DFT results

| formula | space group | system | functional | remark | work function [eV] |
|---|---|---|---|---|---|
| SrMgIn3 | I-4m2 | (101) surface, ending in half a plane of Sr over Mg | r2SCAN meta-GGA | - | 3.08 |
| N3 O1 Zr4 (201) surface | Cmmm | - | r2SCAN meta-GGA | - | 2.00 |
| Mo1 Nb7 (100) surface | I4/mmm | 6.9 Å thick film | DFT (PBEsol) | - | 4.68 |
| rhombohedral chromium(III) selenide (0001) surface | - | outermost layer 3 Se, subsurface Cr | r2SCAN meta-GGA | - | 6.12 |
| As1 Cu3 F12 (100) surface | Im-3m | outermost layer F, subsurface Cu3AsF8 | r2SCAN meta-GGA | The work function lies outside the usual range, so it may be wrong | 7.77 |
| Hf3 O1 (0001) surface | R-3c | - | DFT (PBEsol) | - | 4.28 |
| Ca3 Ga5 (001) surface | Cmcm | outermost layer Ca, subsurface Ga | r2SCAN meta-GGA | - | 2.95 |
| CrB-type strontium monogermanide (001) surface | Cmcm | outermost layer SrGe, subsurface SrGe | r2SCAN meta-GGA | - | 2.79 |
| B3 V1 (001) surface | C2/m | outermost layer B, subsurface B | r2SCAN meta-GGA | - | 5.47 |
| N5 Na1 Ta3 (043) surface | Cmcm | - | r2SCAN meta-GGA | - | 3.16 |
| Ni7 Pd1 Si8 (1-10) surface | P-1 | treated as non-magnetic | r2SCAN meta-GGA | - | 4.50 |
| Rh1 Y1 Zr1 (101) surface | Pnma | - | DFT (PBEsol) | - | 3.23 |
| K2CuVS4 | Fddd | (100) surface, 6.7 Å film | r2SCAN meta-GGA | - | 4.00 |
| Bi2Ge3Te6 | R3m | (01-18) surface, ending in Ge over Te, Te, Ge, Te and Ge | r²SCAN+rVV10 | - | 4.70 |
| B1 Pt2 Tm1 (11-20) surface | P6_222 | - | r2SCAN meta-GGA | - | 4.14 |
| Co7 W1 (0001) surface | P-6m2 | outermost layer WCo3, subsurface 4 Co | r2SCAN meta-GGA | - | 5.12 |